Calculated properties

RbCuTe in P-6m2 / r2SCAN+rVV10 / unit cell volume (Z = 1): 90.72 Å³